Computed values

We ran r2SCAN+U on zircon-type TiSiO₄ and found that its cell volume V is 232.8 Å³ and its number of atoms in the cell is 24. When IrAl₅ (Pmmm) is calculated with HSE06 hybrid DFT, the conventional cell volume (Z = 1) is 90.05 Å³. When Sr₂CoZnO₂Se₂ (P3m1) is calculated with mBEEF, the unit cell volume is 167.3 Å³ and the number of formula units Z is 1. We ran r2SCAN+U on Sr₂CoReO₆ (P2₁/c) and found that its volume of the conventional unit cell (20 atoms) is 247.4 Å³ and its volume per atom is 12.37 Å³. When TaW₃O₈ (Cmmm) is calculated with GGA-PBE, the cell volume (Z = 2) is 277.2 Å³. We ran GGA-PBE on Na₃TaNb₂O₉ (P3̄m1) and found that its volume of the unit cell is 188.6 Å³ and its number of formula units Z is 1. We ran r2SCAN+D3(BJ) on CaOBr (C2/m) and found that its unit cell volume (12 atoms) is 257.1 Å³. We ran r2SCAN+SOC on CaZrIr₂ (P4/mmm) and found that its cell volume (Z = 1) is 75.32 Å³. When V₇Zn (R3̄m) is calculated with r2SCAN meta-GGA, the cell volume V (hexagonal axes) is 642.2 Å³ and the number of formula units Z is 6. We ran r2SCAN meta-GGA on HfMnSn2 (P-3m1) and found that its unit cell volume is 91.68 Å³ and its number of atoms in the cell is 4. When BiAlSe2 (I4/mcm) is calculated with r2SCAN meta-GGA, the volume of the unit cell is 438.1 Å³ and the number of formula units Z is 4. When CaIn2SnO6 (R3) is calculated with r2SCAN meta-GGA, the unit cell volume (hexagonal axes) is 390.6 Å³ and the number of formula units Z is 3.